Task: estimate the PET-OMAD-S (machine-learned potential) result for Cd<sub>4</sub>SnSTe<sub>4</sub> (R-3m).
Answer: volume of the unit cell (hexagonal axes, 30 atoms) 782.4 Å³

Q: What does HSE06 give for Ga<sub>2</sub>NP (P-4m2)?
A: The volume of the unit cell is 123.1 Å³ and the number of formula units Z is 2.

Q: What does PBE give for K<sub>6</sub>MnCl<sub>8</sub> (Fm-3m)?
A: The volume of the unit cell (Z = 4) is 1951 Å³.

Q: What does r2SCAN+rVV10 give for TiSnMoO<sub>7</sub> (P2<sub>1</sub>/c)?
A: The volume of the unit cell (Z = 4) is 461.2 Å³ and the volume per atom is 11.53 Å³.

Q: What does PBEsol give for Ag2YPS4 (C2/m)?
A: The volume of the unit cell is 294.1 Å³, the number of atoms in the cell is 16 and the volume per atom is 18.38 Å³.

Q: What does LDA give for CdZnSSe (R3m)?
A: The volume of the unit cell (hexagonal axes) is 274.0 Å³, the number of formula units Z is 3 and the volume per atom is 22.83 Å³.

Q: What does HSE06 give for Ga<sub>23</sub>TaB<sub>8</sub>N<sub>32</sub> (P1)?
A: The volume of the unit cell (Z = 1) is 672.0 Å³.

Q: What does HSE06 give for Zn<sub>2</sub>GaAl (C2/m)?
A: The volume of the unit cell is 129.4 Å³ and the number of formula units Z is 2.

Task: estimate the PBEsol result for RuNiSi<sub>4</sub> (R-3m).
Answer: volume of the unit cell (hexagonal axes) 250.3 Å³ and number of formula units Z 3

Task: estimate the r2SCAN+D4 result for Li3Cu(C6H4O3N)4·4H2O (P1).
Answer: volume of the unit cell (72 atoms) 676.8 Å³

Q: What does r²SCAN give for Hf<sub>2</sub>Zr<sub>2</sub>AuC<sub>3</sub> (P6<sub>3</sub>/mmc)?
A: The volume of the unit cell (16 atoms) is 235.4 Å³.

Q: What does optPBE-vdW give for ZrCo<sub>2</sub>P<sub>2</sub> (I4/mmm)?
A: The volume of the unit cell (Z = 2) is 130.2 Å³.

Q: What does r2SCAN+D3(BJ) give for W<sub>2</sub>S<sub>3</sub>Se (R3m)?
A: The volume of the unit cell (hexagonal axes) is 668.9 Å³ and the number of formula units Z is 6.

Task: estimate the PET-OMAD-S (machine-learned potential) result for Ba<sub>2</sub>LaSbO<sub>6</sub> (R-3).
Answer: volume of the unit cell (hexagonal axes, 30 atoms) 486.0 Å³

Task: estimate the r2SCAN+rVV10 result for BaIrSb (P2<sub>1</sub>3).
Answer: volume of the unit cell (12 atoms) 346.4 Å³

Task: estimate the r²SCAN result for Ba<sub>4</sub>PtAg<sub>2</sub> (C2/m).
Answer: volume of the unit cell (Z = 2) 560.3 Å³

Q: What does r²SCAN give for HfTiZr<sub>2</sub>O<sub>8</sub> (C222)?
A: The volume of the unit cell is 324.4 Å³ and the number of formula units Z is 2.

Task: estimate the PBEsol result for WMo (Ama2).
Answer: volume of the unit cell 251.9 Å³ and number of formula units Z 8

Task: estimate the r²SCAN result for TaRuN (P4/nmm).
Answer: volume of the unit cell (6 atoms) 71.99 Å³

Q: What does SevenNet-0+D3(BJ) (machine-learned potential) give for Ba<sub>3</sub>Sr<sub>3</sub>PbSnO<sub>2</sub> (P-4m2)?
A: The volume of the unit cell (Z = 1) is 302.3 Å³ and the volume per atom is 30.23 Å³.

Task: estimate the PET-OMAD-S+D3(BJ) (machine-learned potential) result for ZnSb2Te (R3m).
Answer: volume of the unit cell (hexagonal axes, 12 atoms) 345.2 Å³

Q: What does r²SCAN give for ZnSi<sub>2</sub>O<sub>5</sub> (Cmme)?
A: The volume of the unit cell is 468.8 Å³ and the number of formula units Z is 4.

Task: estimate the PET-OMat-S (machine-learned potential) result for Co<sub>2</sub>Cu<sub>2</sub>InTl (P-6m2).
Answer: volume of the unit cell (6 atoms) 90.41 Å³

Q: What does r2SCAN+rVV10 give for Pt5Al6 (Immm)?
A: The volume of the unit cell (Z = 2) is 329.5 Å³.

Task: estimate the SevenNet-0 (machine-learned potential) result for Pb<sub>3</sub>Nb<sub>2</sub>O<sub>8</sub> (R-3m).
Answer: volume of the unit cell (hexagonal axes, Z = 3) 660.1 Å³

Task: estimate the PET-OMat-S (machine-learned potential) result for Ti2HfCN2 (P3m1).
Answer: volume of the unit cell (Z = 1) 63.49 Å³

Task: estimate the PBEsol result for Ti<sub>3</sub>In<sub>2</sub> (R-3m).
Answer: volume of the unit cell (hexagonal axes, 15 atoms) 274.2 Å³

Task: estimate the WC result for Hf<sub>2</sub>AuCu (P4/mmm).
Answer: volume of the unit cell (4 atoms) 71.12 Å³ and volume per atom 17.78 Å³

Q: What does r²SCAN give for Cu<sub>2</sub>Al<sub>3</sub>TaS<sub>8</sub> (R-3m)?
A: The volume of the unit cell (hexagonal axes, Z = 3) is 746.8 Å³.

Q: What does r²SCAN give for Ba3Al2MoO9 (P-3m1)?
A: The volume of the unit cell is 185.4 Å³ and the number of atoms in the cell is 15.

Q: What does HSE06 give for Ba<sub>4</sub>Hg<sub>2</sub>BiAsSb<sub>2</sub> (Pm)?
A: The volume of the unit cell is 368.3 Å³ and the number of atoms in the cell is 10.

Task: estimate the r²SCAN result for delafossite AgYbO<sub>2</sub>.
Answer: volume of the unit cell (hexagonal axes, 12 atoms) 189.4 Å³ and volume per atom 15.78 Å³